First-principles data

## Pt5ScB (P4/mmm, #123)
DFT-r2SCAN results
interband ε2 (3 eV): 27
interband ε2 (5 eV): 11

## In4Au4Ba3 (Immm, #71), (100)-oriented surface, terminated by In4Au4Ba3 over In4Au4Ba3
DFT-r2SCAN results
outer atoms move out from slab middle (Au): -0.19 Å
outer atoms move out from slab middle (In): 0.11 Å